DFT results

Q: What does MACE-MPA-0 (machine-learned potential) give for Ba2NaO3 (space group Immm, #71)?
A: The unit cell volume is 230.8 Å³ and the number of atoms in the cell is 12.

Task: estimate the optPBE-vdW result for Cd5Sn3Se8 (space group R-3m, #166).
Answer: volume of the conventional unit cell (hexagonal axes, 48 atoms) 1230 Å³

Task: estimate the DFT (PBEsol) result for NiFe (space group P2/m).
Answer: unit-cell volume (6 atoms) 64.77 Å³

Q: What does r2SCAN meta-GGA give for MoSi3C4 (space group Fmm2)?
A: The volume of the conventional unit cell (32 atoms) is 360.7 Å³ and the volume per atom is 11.27 Å³.

Task: estimate the r2SCAN meta-GGA result for Y2Cu2Ge3 (space group Cmcm, #63).
Answer: unit cell volume (Z = 4) 508.5 Å³ and volume per atom 18.16 Å³

Task: estimate the DFT (PBEsol) result for HfSiO4 (space group Cmmm).
Answer: volume of the conventional unit cell 122.9 Å³ and number of atoms in the cell 12

Q: What does PET-MAD-S 1.6 (machine-learned potential) give for Sc6Zn2Al3In (space group I4mm, #107)?
A: The volume of the unit cell is 469.6 Å³ and the number of formula units Z is 2.

Task: estimate the r2SCAN+rVV10 result for Ag3Sc3ZrTe8 (space group R-3m, #166).
Answer: conventional cell volume (hexagonal axes, 45 atoms) 1254 Å³

Q: What does DFT (PBEsol) give for Nb4N4S3O (space group P1, #1)?
A: The volume of the unit cell (12 atoms) is 159.9 Å³.

Q: What does r2SCAN meta-GGA give for Fe2Pd2Ni5 (space group C2/m, #12)?
A: The unit cell volume (18 atoms) is 214.6 Å³.

Q: What does BEEF-vdW give for SrPd2Zn (space group R-3m, #166)?
A: The unit cell volume (hexagonal axes) is 272.6 Å³, the number of atoms in the cell is 12 and the volume per atom is 22.71 Å³.

Q: What does MACE-MPA-0 (machine-learned potential) give for L12 TaCo3 (space group Pm-3m, #221)?
A: The unit cell volume is 48.78 Å³, the number of atoms in the cell is 4 and the volume per atom is 12.19 Å³.

Q: What does r2SCAN meta-GGA give for Sc6In2N (space group Fm-3m)?
A: The cell volume V (Z = 4) is 732.5 Å³ and the volume per atom is 20.35 Å³.

Task: estimate the HSE06 hybrid DFT result for FrTlBr2 (space group R-3m).
Answer: cell volume (hexagonal axes) 539.7 Å³, number of atoms in the cell 12 and volume per atom 44.98 Å³

Q: What does r2SCAN meta-GGA give for K2CmF6 (space group Immm, #71)?
A: The volume of the conventional unit cell is 300.6 Å³ and the number of atoms in the cell is 18.

Task: estimate the MACE-MPA-0 (machine-learned potential) result for NiNaF3 (space group Pm-3m, #221).
Answer: cell volume 63.84 Å³ and number of formula units Z 1

Task: estimate the DFT (PBE) result for TiW2 (space group C2/m, #12).
Answer: volume of the unit cell 193.3 Å³ and number of atoms in the cell 12

Q: What does SevenNet-l3i5 (machine-learned potential) give for HfZr2MoN4 (space group Pmm2, #25)?
A: The volume of the unit cell (8 atoms) is 93.59 Å³.

Task: estimate the r2SCAN meta-GGA result for Ba8Au2Si (space group Cm).
Answer: conventional cell volume (Z = 2) 1040 Å³ and volume per atom 47.29 Å³

Task: estimate the DFT-LDA result for Cd3Hg2Se5 (space group R3m, #160).
Answer: volume of the unit cell (hexagonal axes) 830.4 Å³, number of formula units Z 3 and volume per atom 27.68 Å³

Q: What does PBE+D3(BJ) give for Hf4SeS7 (space group P3m1)?
A: The unit-cell volume is 264.5 Å³ and the number of formula units Z is 1.

Q: What does r2SCAN+rVV10 give for GeAs4STe6 (space group P-3m1, #164)?
A: The volume of the unit cell is 321.5 Å³ and the number of formula units Z is 1.

Task: estimate the r2SCAN-L result for Ni2AgIn2 (space group P3m1, #156).
Answer: cell volume V 86.56 Å³ and number of formula units Z 1

Q: What does DFT (PBEsol) give for FeCoMnNi (space group P2/m, #10) (remark: not the ground state)?
A: The unit-cell volume is 41.42 Å³ and the number of formula units Z is 1.